* triclinic C<sub>13</sub>H<sub>11</sub>ClN<sub>2</sub>OPt (space group P-1, #2): r2SCAN+rVV10 ⟨q<sub>Bader</sub>⟩(N) -1.25 e, ⟨q<sub>Bader</sub>⟩(H) 0.07 e, ⟨q<sub>Bader</sub>⟩(Pt) 0.83 e, ⟨q<sub>Bader</sub>⟩(C) 0.20 e, ⟨q<sub>Bader</sub>⟩(O) -1.12 e, ⟨q<sub>Bader</sub>⟩(Cl) -0.57 e
* hexagonal La<sub>3</sub>NiPt<sub>2</sub>Sn<sub>3</sub> (space group P-62m, #189): DFT (r2SCAN) ⟨q<sub>Bader</sub>⟩(La) 1.50 e, ⟨q<sub>Bader</sub>⟩(Ni) -0.60 e, ⟨q<sub>Bader</sub>⟩(Pt) -1.54 e, ⟨q<sub>Bader</sub>⟩(Sn) -0.27 e
* orthorhombic Ni<sub>4</sub>Pd<sub>5</sub> (space group Immm, #71): DFT (r2SCAN) ⟨q<sub>Bader</sub>⟩(Ni) 0.28 e, ⟨q<sub>Bader</sub>⟩(Pd) -0.23 e
* HfCr2 (space group P63/mmc): DFT (r2SCAN) ⟨q<sub>Bader</sub>⟩(Hf) 1.22 e, ⟨q<sub>Bader</sub>⟩(Cr) -0.61 e